Compound  Symmetry  Method  Remark  Result
Cs₂AsBr₅  I4mm  BLYP  -  volume of the unit cell 758.2 Å³; number of atoms in the cell 16
ZnCdSiF₈  Cm  r²SCAN  -  volume of the unit cell (22 atoms) 247.1 Å³; volume per atom 11.23 Å³
K₂Cu₂HfSe₄  C2/m  r²SCAN  -  volume of the unit cell 417.6 Å³; number of atoms in the cell 18
In₃AlSb₄  Amm2  LDA  -  volume of the unit cell 518.0 Å³; number of atoms in the cell 16
Sc₃PtSi₃  Pnma  r²SCAN  -  volume of the unit cell 481.6 Å³; number of formula units Z 4
SbSeBr  Pnma  r2SCAN+rVV10  -  volume of the unit cell 346.8 Å³; number of atoms in the cell 12
Ca4OsN4  P-1  r²SCAN  -  volume of the unit cell (18 atoms) 273.6 Å³; volume per atom 15.20 Å³
HfTaZr2Ge2  P4mm  PET-OMAD-S (machine-learned potential)  -  volume of the unit cell (Z = 1) 110.7 Å³
BeZn₄S₃Se₂  R3m  PBEsol+D3(BJ)  -  volume of the unit cell (hexagonal axes, 30 atoms) 566.9 Å³; volume per atom 18.90 Å³
TlAgSe₂  P3̄1m  OFR2  -  volume of the unit cell 659.8 Å³; number of atoms in the cell 24; volume per atom 27.49 Å³
TiNiSi₄  R3̄m  GGA-PBE  -  volume of the unit cell (hexagonal axes, Z = 3) 266.7 Å³
ZrAuCuNi3  R3m  r²SCAN  -  volume of the unit cell (hexagonal axes, 18 atoms) 237.1 Å³
CsSr2I5  P21/c  HSE  -  volume of the unit cell 1389 Å³; number of atoms in the cell 32
HfGe₂SiO₈  P2/m  GGA-PBEsol  -  volume of the unit cell 116.9 Å³; number of atoms in the cell 12
PbHgSeTe  P2/m  GGA-PBEsol  -  volume of the unit cell (8 atoms) 223.5 Å³; volume per atom 27.94 Å³
InGaNAs  P3m1  LDA  -  volume of the unit cell (Z = 1) 72.32 Å³
Ti₂Ga₂N  R3̄m  r²SCAN  -  volume of the unit cell (hexagonal axes, 45 atoms) 628.2 Å³
Zr₃Rh₄Ge₂Si₂  Immm  r²SCAN  -  volume of the unit cell (22 atoms) 351.8 Å³
silver tantalate (AgTaO₃)  R3̄c  N12  -  volume of the unit cell (hexagonal axes, Z = 6) 356.9 Å³; volume per atom 11.90 Å³
BaSrHfNbO₆  F4̄3m  GGA-PBEsol  -  volume of the unit cell (40 atoms) 544.5 Å³
AgZnInSe3  Cm  GGA-PBEsol  doubtful: it relaxed to a cell whose proportions differ from the given one's by over 8%  volume of the unit cell 306.7 Å³; number of atoms in the cell 12
CaAgTl₂Al  F222  r²SCAN  -  volume of the unit cell 496.0 Å³; number of atoms in the cell 20
hcp indium  P6₃/mmc  GGA-PBEsol  -  volume of the unit cell (2 atoms) 51.54 Å³
GaAlBi₂  P4̄m2  PET-MAD-S 1.6 (machine-learned potential)  -  volume of the unit cell 129.0 Å³; number of formula units Z 1; volume per atom 32.25 Å³